Calculated properties

Formula & Symmetry & Case & Method & Result \\
\hline
D022 tantalum trialuminide & I4/mmm & -0.5% (100) biaxial strain & PBEsol & lowest zone-centre optic mode frequency (negative when imaginary) 165.2 cm⁻¹ \\
MgAg2SiTe4 & I-4 & - & r²SCAN & lowest zone-centre optic mode frequency (negative when imaginary) 26.72 cm⁻¹; κ$_L$ (⊥ c, 300 K) 1.034 W/mK \\
Al$_2$In$_5$P$_4$As$_3$ & R3m & +2.4% biaxial strain in (0001), no Poisson relaxation & PET-OMAD-S+D3(BJ) (machine-learned potential) & lowest zone-centre optic mode frequency (negative when imaginary) 28.96 cm⁻¹ \\
CdPd$_7$ & Fm$\bar{3}$m & -1.2% strain applied along the [110] axis & r²SCAN & lowest zone-centre optic mode frequency (negative when imaginary) 89.08 cm⁻¹ \\
Au$_2$YSi$_2$ & I4/mmm & - & PBEsol & lowest zone-centre optic mode frequency (negative when imaginary) 52.16 cm⁻¹ \\
NbRhCu4 & F-43m & - & HSE06 & lowest zone-centre optic mode frequency (negative when imaginary) 86.77 cm⁻¹ \\
TaCo3Si5 & I-4m2 & - & PBEsol & lowest zone-centre optic mode frequency (negative when imaginary) 117.7 cm⁻¹ \\
HfMgN$_2$ & R$\bar{3}$m & - & PBEsol & lowest zone-centre optic mode frequency (negative when imaginary) 156.9 cm⁻¹; average lattice thermal conductivity at 300 K 19.33 W/mK; κ$_L$ (⊥ c, 300 K) 22.26 W/mK; lattice thermal conductivity κ$_L$ along c at 300 K 13.47 W/mK; Tr(κ$_L$)/3 at 300 K with zero isotopic mass variance 19.67 W/mK \\